Simulation summary

| Compound | Symmetry | Functional | Result |
|---|---|---|---|
| HgO | #194 | r2SCAN+rVV10 | cell volume V (Z = 2) 55.80 Å³ |
| Cu<sub>7</sub>PtIn | #44 | DFT (PBEsol) | cell volume V 231.5 Å³; number of formula units Z 2; volume per atom 12.86 Å³ |
| Tl<sub>2</sub>Te | #164 | PET-OMAD-S (machine-learned potential) | cell volume V 100.5 Å³; number of atoms in the cell 3; volume per atom 33.49 Å³ |
| Tl<sub>2</sub>BrCl | #31 | r2SCAN+rVV10 | cell volume V 249.0 Å³; number of formula units Z 2 |
| LaRu2As2 | I4/mmm | DFT (PBE) | cell volume V (Z = 2) 192.0 Å³ |
| As<sub>2</sub>Se<sub>3</sub> | #166 | r2SCAN+rVV10 | cell volume V (hexagonal axes, Z = 3) 346.4 Å³ |
| LiTlSeO<sub>4</sub> | #173 | r2SCAN meta-GGA | cell volume V (Z = 2) 229.6 Å³ |
| Al<sub>5</sub>As<sub>2</sub>Sb<sub>3</sub> | #166 | r2SCAN-L | cell volume V (hexagonal axes) 639.4 Å³; number of formula units Z 3; volume per atom 21.31 Å³ |
| La<sub>2</sub>Zn<sub>2</sub>Cu | #12 | DFT-LDA | cell volume V (20 atoms) 435.3 Å³; volume per atom 21.76 Å³ |
| BiAu<sub>3</sub>Br<sub>6</sub> | #148 | r2SCAN+D4 | cell volume V (hexagonal axes, Z = 3) 909.9 Å³; volume per atom 30.33 Å³ |
| NbC | #216 | DFT (PBEsol) | cell volume V 110.1 Å³; number of atoms in the cell 8; volume per atom 13.76 Å³ |
| GaB<sub>4</sub>As<sub>4</sub>Sb | #44 | PET-MAD-S 1.6 (machine-learned potential) | cell volume V 323.0 Å³; number of formula units Z 2 |
| HfZrCuP | P21/m | MACE-MPA-0 (machine-learned potential) | cell volume V (8 atoms) 133.3 Å³ |
| SrMgCu<sub>2</sub>Ag<sub>2</sub> | #164 | PET-OMAD-S (machine-learned potential) | cell volume V 120.1 Å³; number of formula units Z 1 |
| palmierite-type Sr<sub>3</sub>(PO<sub>4</sub>)<sub>2</sub> | - | vdW-DF2 | cell volume V (hexagonal axes, 39 atoms) 532.0 Å³ |
| TiTa<sub>2</sub>Si<sub>6</sub> | #21 | DFT-LDA | cell volume V 249.5 Å³; number of formula units Z 2 |
| CuInBi | #186 | HSE06 hybrid DFT | cell volume V 144.0 Å³; number of formula units Z 2; volume per atom 24.00 Å³ |
| Mg2CdZn5Se8 | R3m | CHGNet 0.3.0 (machine-learned potential) | cell volume V (hexagonal axes) 1210 Å³; number of formula units Z 3 |
| ordered FeSe<sub>0.25</sub>Te<sub>0.75</sub> | #42 | PET-OMat-S (machine-learned potential) | cell volume V 701.2 Å³; number of atoms in the cell 32 |
| ScRhSb | #62 | r2SCAN meta-GGA | cell volume V (Z = 4) 230.4 Å³ |
| WCr<sub>3</sub>O<sub>12</sub> | #6 | rVV10 | cell volume V (16 atoms) 194.8 Å³ |
| Ir<sub>2</sub>Pt<sub>3</sub>Ni<sub>2</sub> | #160 | DFT (PBEsol) | cell volume V (hexagonal axes) 285.2 Å³; number of formula units Z 3; volume per atom 13.58 Å³ |
| ScAgTe<sub>2</sub>O<sub>8</sub> | #65 | DFT (PBEsol) | cell volume V (Z = 2) 302.0 Å³; volume per atom 12.58 Å³ |
| AuCr<sub>2</sub>SbO<sub>4</sub> | #143 | r2SCAN+U+rVV10 | cell volume V 971.3 Å³; number of atoms in the cell 72 |